Calculated properties

formula; space group; method; result
Cd4BeSe5; No. 82; r2SCAN meta-GGA; "cell volume V (20 atoms) 520.6 Å³; volume per atom 26.03 Å³"
BAlP2; No. 115; PET-OMAD-S (machine-learned potential); "cell volume V 62.69 Å³; number of formula units Z 1; volume per atom 15.67 Å³"
ZnScSb; No. 216; PET-OMat-S (machine-learned potential); "cell volume V 274.1 Å³; number of atoms in the cell 12"
H-LaBO3; No. 11; CHGNet 0.3.0 (machine-learned potential); cell volume V (10 atoms) 131.2 Å³
WTiMgO6; No. 146; r2SCAN meta-GGA; "cell volume V (hexagonal axes, Z = 3) 309.7 Å³; volume per atom 11.47 Å³"
CuBa2O2F; No. 166; SevenNet-0 (machine-learned potential); "cell volume V (hexagonal axes, 18 atoms) 405.2 Å³; volume per atom 22.51 Å³"
ZrScF6; No. 225; DFT (PBEsol); "cell volume V 555.0 Å³; number of atoms in the cell 32"
Ti3K5O8; No. 2; r2SCAN+U; "cell volume V 342.6 Å³; number of formula units Z 1"
RuNbGe; No. 187; SCAN; cell volume V (3 atoms) 45.45 Å³
NbPdPt; Cmcm; r2SCAN meta-GGA; "cell volume V 187.8 Å³; number of atoms in the cell 12"
InP; -; PBE+D3(BJ); "cell volume V 205.9 Å³; number of formula units Z 4"
AgPd; No. 187; BEEF-vdW; cell volume V (Z = 1) 34.02 Å³
K4ZnBi2; C2221; DFT (PBEsol); cell volume V (Z = 4) 1110 Å³
PtLuLiGe; No. 216; DFT (PBEsol); cell volume V (Z = 4) 259.1 Å³
Al5As3Sb2; Cm; HSE06 hybrid DFT; "cell volume V (20 atoms) 505.7 Å³; volume per atom 25.29 Å³"
TlO(NO3); Pcca; r2SCAN+rVV10; "cell volume V 276.5 Å³; number of atoms in the cell 24"
Sn3SSe5; No. 156; PET-OMat-S+D3(BJ) (machine-learned potential); "cell volume V 225.7 Å³; number of formula units Z 1; volume per atom 25.07 Å³"
FeLa3Sb; No. 221; r2SCAN+rVV10; cell volume V (Z = 1) 139.9 Å³
YMgNS; No. 123; DFT-LDA; "cell volume V 62.50 Å³; number of formula units Z 1"
Ni3NaO6; No. 12; r2SCAN+U; "cell volume V (Z = 2) 229.6 Å³; volume per atom 11.48 Å³"
Ag2CdSiS2Se2; Fmm2; r2SCAN meta-GGA; "cell volume V 766.0 Å³; number of atoms in the cell 32; volume per atom 23.94 Å³"
rock-salt KCl; Fm-3m; DFT (PBEsol); "cell volume V 244.0 Å³; number of atoms in the cell 8; volume per atom 30.50 Å³"
Ni2LaSi2; No. 139; DFT (PBE); "cell volume V 165.6 Å³; number of formula units Z 2"
Cs5Nb12O32; P2/m; r2SCAN meta-GGA; cell volume V (Z = 1) 811.4 Å³